Crystal & Symmetry & System & Theory & Remark & Result \\
\hline
TaVMo2 & C2/m & - & r2SCAN meta-GGA & - & volume 15.6 Å³/atom \\
orthorhombic Ba$_{3}$ThSe$_{7}$ & Imm2 & cell and ions relaxed in r2SCAN+rVV10 & HISS & - & calculated direct band gap 2.13 eV \\
tetragonal Ti$_{4}$GaSi$_{7}$ & I-4m2 & - & r2SCAN meta-GGA & - & C$_{abs}$/V of a small sphere in water (400–700 nm) 9.4 μm²/μm³; C$_{abs}$/V of a small sphere in water (700–1350 nm) 3.8 μm²/μm³ \\
orthorhombic BaCa$_{2}$Au$_{4}$ & Immm & - & r2SCAN meta-GGA & - & C$_{abs}$/V of a small sphere in water (400–700 nm) 29 μm²/μm³; C$_{abs}$/V of a small sphere in water (700–1350 nm) 8.9 μm²/μm³ \\
tetragonal LaLuCu$_{2}$O$_{2}$Se$_{2}$ & P4mm & uniaxial strain ∥ [100]: -2.4% & r2SCAN meta-GGA & - & unit-cell parameter c 8.873 angstrom; density ρ 7.796 g cm⁻³; avg. NN distance r$_{NN}$ 2.360 angstrom; shortest Se–X distance (X in the first shell) 2.480 angstrom; maximum distance from Se to its first-shell neighbors 2.514 angstrom; mean lateral strain ε$_{lat}$ 0.733 % \\
ordered Cs$_{1.5}$Rb$_{0.5}$KAs & P3m1 & - & PET-OMAD-S (machine-learned potential) & - & volume 41.6 Å³/atom \\
orthorhombic BaLaON & Pca2$_{1}$ & - & r2SCAN meta-GGA & signs depend on the cell's orientation & NLO coefficient d33 -18.0 pm/V; NLO coefficient d31 13.2 pm/V; NLO coefficient d32 10.5 pm/V \\
monoclinic Y$_{2}$Co$_{2}$In$_{3}$ & C2/m & - & r2SCAN meta-GGA & metallic, and in good metals electrons carry most of the heat & ratio of bulk modulus to shear modulus 1.95; longitudinal speed of sound 4.17 km/s; shear wave velocity 2.30 km/s; average sound velocity 2.56 km/s; Debye temperature 276 K; minimum lattice thermal conductivity 0.64 W/m-K \\
Ba2MgGa2P4 & C2/m & holes & HSE06+SOC & - & thermopower at 300 K for a doping level of 1e+18 cm⁻³ 617 μV K⁻¹; thermopower at 300 K for a doping level of 1e+19 cm⁻³ 419 μV K⁻¹; thermopower at 300 K for a doping level of 1e+20 cm⁻³ 223 μV K⁻¹; thermopower at 300 K for a doping level of 1e+21 cm⁻³ 55 μV K⁻¹ \\
tetragonal CdZnGe$_{2}$Bi$_{4}$ & I-4 & -4.5% biaxial strain parallel to (001) & MACE-MPA-0 (machine-learned potential) & - & volume 33.2 Å³/atom \\
tetragonal ScNiGa$_{5}$ & P4/mmm & (100) facet, non-spin-polarized & r2SCAN meta-GGA & - & surface formation energy 1.06 J/m² \\
rhombohedral AsCl$_{3}$ & R-3 & under an applied pressure of 1.5 GPa & HSE06+D3 & - & lowest q = 0 optical phonon frequency ν$_{opt}$ (minus sign if imaginary) 53.72 cm^-1 \\
orthorhombic MgNiGa & Imma & - & r2SCAN meta-GGA & - & density of states at the Fermi energy 0.29 per eV per atom \\
hexagonal Sr$_{2}$Sn$_{3}$Bi$_{3}$ & P-62m & - & r2SCAN+rVV10 & - & L* 81; CIELAB a* -3; CIE 1976 b* coordinate -2; C* 4 \\
BaTeO2(SO4) & P-421m & - & r2SCAN meta-GGA & - & enthalpy of formation -1.88 eV/atom \\
tetragonal MgNb$_{2}$O$_{6}$ & P4$_{2}$/mnm & CB electrons & r2SCAN+SOC & - & maximum power factor per unit relaxation time (PF/τ) at 300 K 15 ×10¹⁰ W/(m K² s); maximum power factor per unit relaxation time (PF/τ) at 600 K 30 ×10¹⁰ W/(m K² s); maximum power factor per unit relaxation time (PF/τ) at 900 K 42 ×10¹⁰ W/(m K² s) \\
orthorhombic BaCuIn & Pnma & - & r2SCAN meta-GGA & - & Cu NQCC (absolute value) 26.8 MHz; Cu NQR frequency ν$_{NQR}$ (highest line) 13.6 MHz; indium electric field gradient (V$_{zz}$) -11.2 ×10²¹ V/m²; In quadrupolar asymmetry parameter η$_{Q}$ 0.38; In NQCC (absolute value) 210 MHz; In NQR frequency ν$_{NQR}$ (highest line) 34.5 MHz \\
Ruddlesden-Popper K$_{3}$Zn$_{2}$F$_{7}$ & - & (101) facet, terminated by a half-occupied layer of K, with F, K and F beneath, from the bulk band edges & HSE06 hybrid DFT & - & surface EA 0.51 eV \\
rhombohedral SiS$_{2}$F$_{12}$ & R-3 & (0001) facet & r2SCAN+rVV10 & - & VBM depth below vacuum 7.96 eV \\
Lu2NBi & P4/nmm & - & r2SCAN meta-GGA & without LO-TO splitting & highest Γ-point phonon frequency 526 cm^-1 \\
alpha-NaSbS$_{2}$ & - & - & r2SCAN meta-GGA & - & sodium electric field gradient (V$_{zz}$) 0.23 ×10²¹ V/m²; Na quadrupolar asymmetry parameter η$_{Q}$ 0.81; Na NQCC (absolute value) 0.584 MHz; Na NQR frequency ν$_{NQR}$ (highest line) 0.322 MHz; antimony electric field gradient (V$_{zz}$) -24.5 ×10²¹ V/m²; Sb quadrupolar asymmetry parameter η$_{Q}$ 0.80 \\
hexagonal UNiGa & P-62m & - & r2SCAN meta-GGA & - & mean Bader effective charge Q$_{B}$ of U 1.22 e; mean Bader effective charge Q$_{B}$ of Ni -0.92 e; mean Bader effective charge Q$_{B}$ of Ga -0.30 e \\
orthorhombic K$_{2}$CdO$_{2}$ & Pbcn & K on the Cd site (KCd), growth conditions most conducive to defect formation & r2SCAN with HSE06 band edges & further charges may be stable & defect formation energy ΔH$_{D}$,q (q = +1, E$_{F}$ = E$_{V}$) 1.65 eV; defect formation energy ΔH$_{D}$,q (q = -1, E$_{F}$ = E$_{V}$) 2.36 eV \\
4H-SiC & - & S–O defect pair (S$_{C}$–O$_{i}$) & HSE06 hybrid DFT & - & metastable (+/0) defect level above the top of the valence band 0.53 eV; metastable (+/0) defect level below the bottom of the conduction band 2.61 eV \\